{"compound": "trigonal FeGeAsO6", "space_group": "P-31c", "method": "HSE06 (on a learned potential's structures, which DFT didn't relax again where its forces were small, with any size correction from that potential's own relaxations, and in HSE06's lattice)", "activation energy for oxygen migration by the vacancy mechanism along the most favourable path, calculated with HSE06 [eV]": 1.80}
{"compound": "SrLaMnNbO6", "space_group": "Pc", "method": "HSE06 (on a learned potential's structures, which DFT didn't relax again where its forces were small, with any size correction from that potential's own relaxations, and in HSE06's lattice)", "remark": "here with no correction for the supercell's size", "activation energy for oxygen migration by the vacancy mechanism along the most favourable path, calculated with HSE06 [eV]": 0.86}